Calculated properties

Task: estimate the r2SCAN result for CaPtIn (P-62m).
Answer: hyperbolic window width 0.00 eV and average interband ε₂ between 800 and 2500 nm 38

Task: estimate the r2SCAN result for TlBC4N4 (I41/a).
Answer: mean Bader atomic volume of thallium 31.3 Å^3, mean Bader atomic volume of boron 1.9 Å^3, mean Bader atomic volume of carbon 11.5 Å^3 and mean Bader atomic volume of nitrogen 21.5 Å^3

Task: estimate the r²SCAN+rVV10 result for the (110) surface of LiIn4GeBi3 (P-43m).
Answer: E_surf 0.59 J m⁻²

Q: What does r2SCAN give for NpIrAl4Si2 (P4/mmm)?
A: The total magnetic moment per atom is 0.00 μB per atom.

Q: What does r2SCAN give for Si5CGe4 (I-4m2) (under an applied pressure of 6 GPa)?
A: The relative volume variation is -5.364 %.

Q: What does r2SCAN give for Sc4Pd3Si (Im-3m)?
A: The total magnetic moment per atom is 0.00 μB per atom.

Task: estimate the HSE06 result for TiOs2Si (Fm-3m) (remark: doubtful).
Answer: calculated energy band gap 0.72 eV

Q: What does r2SCAN give for Sr2MnSnO6 (I4/m) (ε_biax = -2.4% in the (001) plane)?
A: The lowest zone-centre optic mode frequency (negative when imaginary) is 120.8 cm⁻¹.